First-principles data

Q: What does r²SCAN+rVV10 give for CaBiInCl6 (space group #163)?
A: The magnitude of CQ(Bi) is 25.9 MHz, the highest Bi NQR frequency is 4.32 MHz, the electric field gradient Vzz at In is 0.38 ×10²¹ V/m², the EFG asymmetry (In) is 0.00, the magnitude of CQ(In) is 7.09 MHz and the highest In NQR frequency is 1.18 MHz.

Task: estimate the r2SCAN result for CeRuAsO (space group #129).
Answer: elastic constant C11 209 GPa, elastic constant C12 86.4 GPa, elastic constant C13 63.4 GPa, elastic constant C33 93.0 GPa, elastic constant C44 49.9 GPa and elastic constant C66 101 GPa

Q: What does r2SCAN give for TiV2AuN (space group P4/mmm)?
A: The partial DOS of Ti 3d states at EF per eV and Ti atom is 0.54, the partial DOS of V 3d states at EF per eV and V atom is 0.52, the partial DOS of Au 5d states at EF per eV and Au atom is 0.094 and the partial DOS of N 2p states at EF per eV and N atom is 0.044.

Task: estimate the r2SCAN result for double perovskite Sr2CaWO6 (space group #14).
Answer: root-mean-square displacement of Sr along one axis at 298 K 0.090 Å, root-mean-square displacement of Ca along one axis at 298 K 0.072 Å, root-mean-square displacement of W along one axis at 298 K 0.059 Å and root-mean-square displacement of O along one axis at 298 K 0.094 Å

Task: estimate the r²SCAN+D3(BJ)-ATM result for ordered Mg0.25Zn0.75Se (space group #6).
Answer: volume per atom 23.3 A^3/atom

Q: What does DD-RSH-CAM with spin-orbit coupling give for Rb4HgS3 (space group Cc)?
A: The calculated VBM–CBM gap is 3.99 eV.

Task: estimate the r2SCAN result for Ag2Ga7 (space group #162).
Answer: ρ × λ (worst axis) 9.90 ×10⁻¹⁶ Ω m²

Task: estimate the PBEsol result for MgRh5 (space group #189) (-1% isotropic strain within the (0001) plane).
Answer: lowest optical phonon frequency at Γ (imaginary shown as negative) 132.6 cm⁻¹

Q: What does r2SCAN give for GdAuAl4Ge2 (space group #166)?
A: The reflectance at 450 nm is 51 %, the reflectance at 550 nm is 48 %, the reflectance at 633 nm is 47 % and the reflectance at 650 nm is 46 %.

Task: estimate the r2SCAN result for La3Pt4Sn4 (space group #71).
Answer: N(EF) with SOC 0.57 per eV per atom

Q: What does r2SCAN give for EuTeO4 (space group P2)?
A: The ρ × λ (worst axis) is 464 ×10⁻¹⁶ Ω m² and the degree of transport spin polarisation is 100 %.

Q: What does r²SCAN+U give for Mn3FeNb8O24 (space group P2)?
A: The volume per atom is 11.7 A^3/atom.

Q: What does r2SCAN give for MnAlSi (space group #107)?
A: The formation energy relative to the convex hull is 29 meV atom⁻¹, the atomisation energy per atom is 4.12 eV/atom and the theoretical density is 5.13 g/cm³.

Q: What does r2SCAN give for MgPd4Zn2Sn (space group #123)?
A: The interband imaginary permittivity ε″ at 0.5 eV is 64, the interband imaginary permittivity ε″ at 0.75 eV is 34, the interband imaginary permittivity ε″ at 1 eV is 14, the interband imaginary permittivity ε″ at 1.25 eV is 6.2, the interband imaginary permittivity ε″ at 1.5 eV is 3.9 and the interband imaginary permittivity ε″ at 2 eV is 4.4.

Task: estimate the optB88-vdW result for MgMoIr2 (space group P4/mmm) (remark: doubtful: it includes the strain energy of another functional's geometry).
Answer: E_form -0.39 eV/atom

Task: estimate the r2SCAN result for ScMg2Ru (space group #99).
Answer: CIE 1976 lightness 75, CIE 1976 a* coordinate 0.00, CIE 1976 b* coordinate -8 and chroma (C*ab) 8

Q: What does r2SCAN give for La2CuTiS5 (space group #36) (600 K)?
A: The lattice thermal conductivity κL is 1.5 W/mK, the lattice thermal conductivity κ_pure of isotopically pure material is 1.5 W/mK, the κL at 100 nm grain size is 1.2 W/mK, the lattice component of thermal diffusivity is 0.75 mm²/s, the constant-volume volumetric heat capacity ρc_v is 1.96 MJ/(m³ K) and the anharmonic phonon linewidth as a percentage of phonon frequency (weighted by heat capacity) is 4.5.

Q: What does PBEsol+SOC give for Rb2PoCl6 (space group #225) (remark: without LO-TO splitting)?
A: The highest-frequency Γ mode without LO–TO splitting is 280 cm⁻¹.

Task: estimate the r2SCAN result for Sc6SeS5 (space group C2/m).
Answer: elastic constant C44 80.4 GPa, elastic constant C55 79.1 GPa, elastic constant C66 56.7 GPa, elastic constant C15 -30.8 GPa, elastic constant C25 30.2 GPa and elastic constant C35 0.5 GPa

Task: estimate the r2SCAN result for Rb3SrMg2F9 (space group #164).
Answer: Mg–F nearest-neighbor distance 1.98 Å, Sr–F nearest-neighbor distance 2.36 Å and Rb–F nearest-neighbor distance 2.96 Å

Task: estimate the MACE-MPA-0 (machine-learned potential) result for InSbSe2 (space group #15) (remark: without LO-TO splitting).
Answer: highest-frequency Γ mode without LO–TO splitting 175 cm⁻¹

Q: What does r2SCAN give for YMg2Au2 (space group P21/m)?
A: The partial DOS of Y 4d states at EF per eV and Y atom is 0.94 and the partial DOS of Au 5d states at EF per eV and Au atom is 0.052.

Task: estimate the r2SCAN result for AcScGa2O6 (space group #148).
Answer: hole effective mass in the ab plane 3.7 m0 and c-axis hole effective mass 1.6 m0

Task: estimate the GAM result for V2Ru (space group #123).
Answer: lowest optical phonon frequency at Γ (imaginary shown as negative) 116.1 cm⁻¹